Calculated properties

At the r2SCAN meta-GGA level, Tc2ThGe2 (I4/mmm) shows an E_f of -0.48 eV atom⁻¹.